Calculated properties

r2SCAN gives C15 PuCo2 (Fd-3m, no. 227) a density of 13.20 g/cm³, an energy above competing phases of 19 meV/atom and a cohesive energy of 4.27 eV/atom. Experiment gives it a density of 13.35 g/cm³ (Cu2Mg type, X-ray).